fluorite-type barium difluoride, Sr at the Ba position (Sr_Ba); r2SCAN with HSE06 band edges; trap level E_t − E_v (0/+): 2.02 eV; trap depth E_c − E_t (0/+): 6.75 eV; trap level E_t − E_v (−/0): 8.43 eV; trap depth E_c − E_t (−/0): 0.33 eV
AgCaFTe (P4/nmm, tetragonal), under uniaxial strain of -0.5% in the [001] direction; AM05 (remark: doubtful); harmonic mean of the directional hole effective masses: 0.423 m₀
AgS4YZr (Imma, orthorhombic); r2SCAN; formation energy from the elements: -1.7 eV/atom
germanium ditelluride (I-42d, tetragonal); HSE06 with spin–orbit coupling; intrinsic carrier density at 300 K: 7.4e+13 per cm³; intrinsic carrier density at 600 K: 8.4e+16 per cm³; intrinsic carrier density at 900 K: 1.3e+18 per cm³
Ba3P3Sn(100) surface (P2_1/c, monoclinic), Ba termination above SnP; r2SCAN+rVV10; work function: 2.9 eV
KORb (F-43m, cubic); HSE06; computed E_gap: 2.8 eV
Al2Ga3Sr3 (Cmcm, orthorhombic); r2SCAN; real permittivity ε′ at 633 nm: 4.3; imaginary part of the relative permittivity at 633 nm: 25
NbO12Sb6 (R-3, rhombohedral), in the NbBi6O12 lattice; vdW-DF2; DOS within ~0.4 eV of E_F: 0.356 states/eV per atom
AlCuGe2S6 (C2/c, monoclinic); r2SCAN; rigidity modulus: 17.5 GPa; tensile modulus: 43.3 GPa; Poisson's ratio σ: 0.23; D_calc: 3.21 g/cc; bulk modulus under hydrostatic loading: 25.3 GPa; elastic anisotropy index Aᵁ: 2.2
Ag8Ga2Zn3 (C2/m, monoclinic); r2SCAN; L* value: 88; colour parameter a*: -1; CIE b*: 3; chroma C*: 3
P63/mmc Hf3Al3C5(0001) on Pmmn CuTe(001); r2SCAN+rVV10; ideal work of separation: 1.48 J/m^2; minimum atom–atom distance between film and substrate: 2.74 Å; ΔΦ (film relative to the substrate): -1.45 eV
Na2Cu2MnTe4 (C2/m); r2SCAN; ρλ product along the least favorable axis: 64.8 ×10⁻¹⁶ Ω m²; degree of spin polarization of the current: 35 %
Ta3V2 (R-3m, rhombohedral); r2SCAN; computed E_gap: 0.0 eV
NaCl-type yttrium monoantimonide; r2SCAN with spin–orbit coupling (remark: The undoped crystal's own electrons and holes change the coefficient by 10 μV/K or more up to 10²¹ per cm³ at 300 K, up to 10²¹ at 600 K and up to 10²¹ at 900 K, and the second set's often at heavier doping and lower temperature too. Those values, of which some even have their sign reversed, hang on the overlap, and on giving electrons and holes the same relaxation time. r2SCAN can close a real gap. HSE06 gives these bands no gap); intrinsic carrier density at 300 K: 4.3e+20 per cm³; intrinsic carrier density at 600 K: 4.4e+20 per cm³; intrinsic carrier density at 900 K: 4.7e+20 per cm³
Ir5RhSc6 (Cmmm, orthorhombic); r2SCAN; DOS(E_F): 0.21 per eV per atom
FeSbSe (P2_1/c, monoclinic); r2SCAN; Fröhlich coupling constant α for holes: 0.272; binding energy of the hole polaron: 10 meV; polaron-renormalised hole mass: 1.1 m₀; average energy of the polar longitudinal-optic modes: 37 meV